Calculated properties

With r2SCAN meta-GGA, we obtain for Ta3NbRu (C2/m) a closest Ta–Ru contact distance of 2.69 Å and a dNN(Nb–Nb) of 2.75 Å.
Calculations on Ag1 Al1 O4 Si1 (I4̄) with r2SCAN meta-GGA yield an effective hole mass parallel to the ab plane of 4.9 m₀ and a mh* (∥ c) of 13 m₀.
With r2SCAN+rVV10, we obtain for C14H13ClCuN2O6 (P-1) a Vzz at the Cu nucleus of -10.6 ×10²¹ V/m², an EFG asymmetry (Cu) of 0.75, an absolute value of the nuclear quadrupole coupling constant of copper of 56.2 MHz, a highest-frequency Cu NQR line of 30.6 MHz, a Vzz at the Cl nucleus of 13.8 ×10²¹ V/m² and an EFG asymmetry (Cl) of 0.18.
Calculations on Cu2 Fe1 I4 (I4̄2m) with HSE06 hybrid DFT yield a computed smallest valence-to-conduction band separation at the same k-point of 2.48 eV and a computed E_gap with SO coupling of 2.38 eV.
Calculations on Au1 O6 Sr2 Y1 (Fm3̄m) with DD-r2SCANH yield a computed bandgap of 4.09 eV.
Calculations on Au1 Ir1 O2 (P6₃/mmc) with HISS yield a computed bandgap of 2.85 eV.
Calculations on LaAuAs (P63/mmc) with r2SCAN meta-GGA yield an average volume per atom of 24.1 A^3/atom.
Calculations on Ca3Si2P4 (P21/c) with HSE06 + SOC yield a thermopower of the undoped material at 900 K assuming DOS-proportional scattering of 109 μV/K.
With r2SCAN meta-GGA, we obtain for Ag5 Mg2 Zn5 (C2/m) an imaginary part of the interband dielectric function at 3 eV of 9.0 and an imaginary part of the interband dielectric function at 5 eV of 2.5.
When Pb3O2(TeO3) (cubic) is measured, the density is 6.65 g/cm³ (powder, calculated from X-ray cell). With r2SCAN+rVV10, we obtain for Pb3O2(TeO3) (Cmc21) a ΔE_hull of 4 meV per atom, a cohesive energy of 4.17 eV per atom, a D_calc of 8.14 g/cm3 and a SOC-corrected formation energy of -1.180 eV per atom.
Calculations on CaMgNiGe2 (I-4m2) with r2SCAN meta-GGA (remark: metallic, and in good metals electrons carry most of the heat) yield a bulk/shear modulus ratio of 1.63, a longitudinal sound velocity vL of 5.36 km s⁻¹, a transverse speed of sound of 3.12 km s⁻¹, a mean acoustic wave velocity of 3.46 km s⁻¹, a Debye temperature of 389 K and a minimum lattice thermal conductivity κ_min of 0.92 W/mK.
Calculations on LiFeP (P4/nmm) with r2SCAN meta-GGA yield a Vzz at the P nucleus of 1.44 ×10²¹ V/m² and an EFG asymmetry (P) of 0.83.